compound & space group & case & theory & remark & result \\
\hline
Cu2 Te4 W1 & No. 121 & - & r²SCAN + spin-orbit coupling & The undoped crystal's own electrons and holes change the coefficient by 10 μV/K or more up to 10¹⁸ per cm³ at 600 K and up to 10¹⁹ at 900 K, and the second set's often at heavier doping and lower temperature too. Those values hang on the gap, and on giving electrons and holes the same relaxation time. r2SCAN usually makes a gap too narrow. HSE06 gives these bands a gap of 0.95 eV & intrinsic Seebeck coefficient at 300 K with DOS scattering 704 μV K⁻¹; intrinsic Seebeck coefficient at 600 K with DOS scattering 473 μV K⁻¹; intrinsic Seebeck coefficient at 900 K with DOS scattering 358 μV K⁻¹ \\
ordered Hf$_{0.9375}$Zr$_{0.0625}$ & No. 187 & - & DFT (r2SCAN) & - & ρ × λ (worst axis) 15.6 ×10⁻¹⁶ Ω m² \\
Ba1 Ga2 Rh1 & No. 59 & - & DFT (r2SCAN) & - & real dielectric function ε$_{1}$(633 nm) -1.6; ε″(633 nm) 11 \\
Ga1 Mo1 O3 & No. 15 & - & PET-OMat-S (machine-learned potential) & not the ground state; without LO-TO splitting & highest phonon wavenumber at q = 0 (without LO–TO splitting) 745 cm⁻¹ \\
Mg4In15Ga & P4/mmm & - & DFT (r2SCAN) & - & unscreened intraband plasma energy 7.22 eV; minimum principal-axis bare plasma energy ħω_p,min 6.63 eV; lowest plasmon energy 11.36 eV; −Re(ε)/Im(ε) at a wavelength of 633 nm 3.0; solar absorptance at zero transmittance 9 %; VLT (10 nm film) 15 % \\
silicon ditelluride (SiTe$_{2}$) & No. 194 & - & r²SCAN+rVV10 & - & cell volume per atom 26.2 Å³ per atom \\
CaCrCoP2 & I-4m2 & - & DFT (r2SCAN) & - & plasma energy ħω_p 2.81 eV; root-mean-square Fermi velocity 3.33 ×10⁵ m/s; bulk resistivity × electron mean free path 22.4 ×10⁻¹⁶ Ω m²; minimum unscreened plasma frequency 2.79 eV; Drude plasma energy (maximum over directions) 2.81 eV; best-axis ρλ 21.2 ×10⁻¹⁶ Ω m² \\
palladium tetrafluoride (PdF$_{4}$) & No. 43 & - & DFT (r2SCAN) & - & shear modulus G 21.3 GPa; Young's modulus 54.2 GPa; Poisson's ratio 0.27; density 4.84 g/cm^3; bulk modulus of elasticity 32.9 GPa; universal anisotropy 1.6 \\
Cl1 Te4 W1 & No. 2 & - & r²SCAN+rVV10 & - & cell volume per atom 29.4 Å³ per atom \\
Y6SbS5 & C2/m & - & DFT (r2SCAN) & - & shear modulus G 48.8 GPa; Young's modulus 124 GPa; Poisson's ratio 0.27; density 5.00 g/cm^3; bulk modulus of elasticity 89.6 GPa; universal anisotropy 1.6 \\
AgGaGeSe4 & I-4 & - & MACE-MPA-0 (machine-learned potential) & - & frequency of the lowest Γ-point optical mode (negative values denote imaginary frequencies) 46.34 cm⁻¹ \\
Am2 In1 Nb1 O7 & No. 74 & - & DFT (r2SCAN) & - & magnetization M 1.09 Bohr magnetons per atom \\
Au1 Cr1 Pd3 & No. 15 & spins alternating (001) planes & r²SCAN-L & doubtful: it includes the strain energy of another functional's geometry & energy difference ΔE relative to the ferromagnetically initialised solution -113.8 meV per Cr atom \\
O9 P2 V1 Zn2 & No. 108 & - & r²SCAN+U & - & C11 140 GPa; C12 76.6 GPa; C13 46.2 GPa; C33 111 GPa; C44 12.1 GPa; C66 68.3 GPa \\
As4 Pt3 Sr2 Zn1 & No. 115 & - & DFT (r2SCAN) & - & density of states at the Fermi level with spin-orbit coupling 0.26 per eV per atom \\
Mo1 Rh1 Ti2 & No. 221 & - & optB86b-vdW & doubtful: it includes the strain energy of another functional's geometry & formation energy per atom -0.53 eV/atom \\